Calculated properties

| Crystal | Space group | Method | N(EF) [per eV per atom] |
|---|---|---|---|
| orthorhombic SnTe | Cmcm | r²SCAN+rVV10 | 0.009 |
| MgZrCuZn | F-43m | r2SCAN meta-GGA | 0.39 |
| orthorhombic BaSn2Bi | Cmcm | r²SCAN+rVV10 | 0.32 |
| orthorhombic Pt3Ag7 | Amm2 | r2SCAN meta-GGA | 0.29 |
| monoclinic Ca3Pd4Si2 | C2/m | r2SCAN meta-GGA | 0.45 |
| rhombohedral BaNiRh2 | R3m | r2SCAN meta-GGA | 0.93 |
| tetragonal Ni7GaP2 | I4/mmm | r2SCAN meta-GGA | 0.49 |
| trigonal Ti4Al2CN | P-3m1 | r2SCAN meta-GGA | 0.51 |
| orthorhombic Rh | Cmcm | r2SCAN meta-GGA | 1.47 |
| monoclinic Y4Pd2O | P2_1/m | r2SCAN meta-GGA | 0.76 |
| orthorhombic MgPd2Si2 | Fmmm | r2SCAN meta-GGA | 0.34 |
| orthorhombic Sr2AgGe3 | Fmmm | r2SCAN meta-GGA | 0.14 |
| orthorhombic Sc3GaAl3 | Imm2 | r2SCAN meta-GGA | 0.50 |
| tetragonal Ti3Ru2Au | P4/mmm | r2SCAN meta-GGA | 0.71 |
| tetragonal Ca4PdAu3 | I4/mmm | r2SCAN meta-GGA | 0.60 |
| hexagonal Ca3AuIn3Sn2 | P-62m | r2SCAN meta-GGA | 0.19 |